- NbCoP (P2₁/m, no. 11): DFT (r2SCAN) cell volume V 227.7 Å³, number of atoms in the cell 18
- Na₄Ag₂SbBi (Amm2, no. 38): DFT (PBEsol) unit cell volume 418.5 Å³, number of formula units Z 2
- zinc-blende gallium nitride: PBEsol+D3(BJ)-ATM conventional cell volume 89.73 Å³, number of formula units Z 4, volume per atom 11.22 Å³
- CdHg₅ (P-62m, no. 189): BEEF-vdW volume of the unit cell 211.6 Å³, number of atoms in the cell 6
- C₈O₄Te₂ (Pnnm, no. 58): r2SCAN+D3(BJ) cell volume V (28 atoms) 451.8 Å³
- ordered Sn₀.₂₅Si₀.₇₅O₂ (C2/m, no. 12): SevenNet-0 (machine-learned potential) conventional cell volume (24 atoms) 217.7 Å³
- MgPtCu₂ (P4/mmm, no. 123): DFT (PBEsol) volume of the unit cell 53.56 Å³, number of atoms in the cell 4
- Ca2SnTeO6 (C2/m): DFT (PBE) cell volume 275.8 Å³, number of formula units Z 2, volume per atom 13.79 Å³
- BiCu4O3 (P4/nbm): r2SCAN+rVV10 unit-cell volume 204.5 Å³, number of formula units Z 2
- Ta2HfNbC2 (P-1): vdW-DF2 volume of the unit cell 183.2 Å³, number of formula units Z 2, volume per atom 15.27 Å³
- Al5Cu4Ni (C2/m): DFT (PBEsol) unit cell volume (20 atoms) 267.9 Å³
- LuLaSn₆ (P4/mmm, no. 123): PBE+D3 unit cell volume (Z = 1) 213.7 Å³